Computed values

Q: What does HSE06 give for a substitutional phosphorus impurity at the silicon site (P_Si) in Hf16.67O66.67Si16.67 glass (mean over sites) (remark: this method failed its lab check; a learned potential made the glass)?
A: The transition level above valence band (+1/0) is 5.19 eV, the transition level below conduction band (+1/0) is 0.75 eV, the transition level above valence band (0/-1) is 3.29 eV, the transition level below conduction band (0/-1) is 2.65 eV, the transition level above valence band (+1/-1) is 4.24 eV and the transition level below conduction band (+1/-1) is 1.70 eV.

Task: estimate the r2SCAN+U result for MnCs2P2O7 in Pnma, No. 62.
Answer: bulk modulus 34 GPa

Q: What does r2SCAN+rVV10 with HSE06 band edges give for P-4m2 InGaP2 (001) [zincblende (100)] covered by P4/nmm ThOSe (001)?
A: The valence offset (film less substrate) is -0.92 eV and the conduction offset (film less substrate) is -1.38 eV.

Task: estimate the r2SCAN result for the Zr-Sn compound ZrSn2 in P6222, No. 180.
Answer: electrons per atom (filled shells, Zr 4d) 3.2, band centre from the Fermi level (filled shells, Zr 4d) -1.65 eV, electrons per atom (filled shells, Sn 5s) 1.4, band centre from the Fermi level (filled shells, Sn 5s) -7.14 eV, electrons per atom (filled shells, Sn 5p) 2.6 and band centre from the Fermi level (filled shells, Sn 5p) -2.92 eV

Task: estimate the r2SCAN result for the lanthanum platinum silver germanide La2PtAgGe4 in Amm2, No. 38.
Answer: bulk modulus 92 GPa

Task: estimate the r2SCAN result for Se68Ge32 glass (remark: a learned potential made the glass).
Answer: static dielectric constant 8.47

Task: estimate the r2SCAN result for La2Sc2Sb3Te in R-3m.
Answer: bulk modulus 62 GPa

Q: What does r2SCAN+rVV10 give for Ge3Sc2Se3Te3 in R3m, No. 160 (+3.6% biaxial strain in the (0001) plane, other dimensions held)?
A: The density of states within about 0.4 eV of the Fermi level is 0.259 states/eV per atom, the energy relative to the unstrained cell is 22.32 meV/atom and the mean in-plane stress, positive in tension is 3.539 GPa.

Q: What does r2SCAN+SOC give for LuAuS2 in P63/mmc?
A: The r2SCAN gap with the coupling is 1.62 eV.

Task: estimate the r2SCAN shifted to the HSE06 gap result for Tl6PoO6 in R-3, No. 148.
Answer: calculated onset above band gap 0.10 eV, onset of direct absorption at 10 per μm 2.63 eV, direct absorption at 589 nm 0.00 per μm and efficiency of an ideal solar cell 0.5 μm thick by direct absorption 17.4 %

Task: estimate the r2SCAN result for CsAg in Fm-3m.
Answer: bulk modulus 6 GPa

Q: What does rVV10 give for a nanosheet of palladium bromide PdBr3 in C2/m, No. 12 (2 layers) (remark: doubtful: the cells may differ in a second way, such as a distortion that only some of them made, so their differences needn't come from the stated change)?
A: The cleavage energy is 0.4 J/m2.